Simulation summary

[r²SCAN+rVV10 with HSE06 band edges] monoclinic InLaGeS₄ (space group P2₁), vacant sulfur site, 2a site (0.41, 0.52, 0.64), most favorable growth conditions for the defect (remark: further charges may be stable): formation energy with Fermi level in mid gap = 1.06 eV
[r²SCAN with HSE06 band edges] CuPt2S4 (space group P2/m), Br on S's site, site 2m at 0.25 0 0.76, in the growth that favours it most: formation energy with Fermi level in mid gap = 1.18 eV
[r²SCAN with HSE06 band edges] orthorhombic Zn₂VN₃ (zinc vanadium nitride) (space group Cmc2₁), vacant nitrogen site, 8b site (0.15, 0.18, 0.39), in equilibrium with the compound's decomposition products: formation energy with Fermi level in mid gap = 1.48 eV
[r²SCAN+rVV10 with HSE06 band edges] C13H20N2O (space group P-1), O vacancy, in equilibrium with the phases into which the crystal would decompose (remark: further charges may be stable): formation energy with Fermi level in mid gap = 1.77 eV
[r²SCAN with HSE06 band edges] trigonal Cu₂GaAlO₄ (copper gallium aluminum oxide) (space group P-3m1), interstitial hydrogen, under the most favorable growth conditions for the defect: formation energy with Fermi level in mid gap = 1.80 eV
[r²SCAN+rVV10 with HSE06 band edges] triclinic Cd(CH₄N₂S)₂(SCN)₂·2H₂O (space group P-1), substitutional fluorine on the oxygen site, chemical potentials set by the host's decomposition products: formation energy with Fermi level in mid gap = 2.01 eV
[r²SCAN+rVV10 with HSE06 band edges] triclinic ordered GeSe₀.₈₇₅S₀.₁₂₅ (space group P-1), vacant germanium site, 2i site at (0.33, 0.73, 0.63), under the growth conditions most favorable for the defect: formation energy with Fermi level in mid gap = 0.37 eV
[r²SCAN with HSE06 band edges] triclinic La₄Zr₃O₁₂ (lanthanum zirconium oxide) (space group P1), substitutional magnesium on the lanthanum site, 1a site (0.56, 0.09, 0.26), most favorable growth conditions for the defect (remark: further charges may be stable): formation energy with Fermi level in mid gap = 0.77 eV